DFT results

compound; space group; system; theory; computed largest gap near EF [eV]; computed electronic gap between occupied and empty levels [eV]
Cl2H3Rb5; C2/m; -; r2SCAN+rVV10; 3.430; 3.430
Li17CoO18 (lithium cobalt oxide); C2; intermediate pair; Hartree-Fock; 12.94; 12.94
Cu2SSe3SiZn; P1; -; GW (G0W0@r2SCAN); 1.351; 1.351
Br2PdSe6; P-1; substitutional chlorine on the bromine site (Cl_Br), 1 of 6 replaced; DD-r2SCANH; 1.758; 1.758